Sc7ZrB24O48 (P1, no. 1) by r²SCAN → bulk modulus 44 GPa